Computed values

formula	space group	case	theory	result	experimental value
Ca3Ge2As4	No. 14	silicon substitutional on arsenic (Si_As), site 4e at 0.49 0.2 0.77, in the growth that favours it most	r2SCAN with HSE06 band edges	midgap formation energy 1.33 eV	-
As2Se5	Fdd2	-	r2SCAN+rVV10	density ρ 4.22 g/cm³; decomposition energy (negative if stable) 56 meV atom⁻¹; E_coh 2.85 eV/atom	As2Se5 (amorphous, glass): density = 4.53 g/cm³
La4PdTe3	Cmmm	-	r2SCAN+rVV10	bulk resistivity times mean free path along the axis where the product is largest 50.8 ×10⁻¹⁶ Ω m²	-
SrLaGe4	No. 119	-	r2SCAN meta-GGA	density of states at the Fermi energy 0.33 per eV per atom	-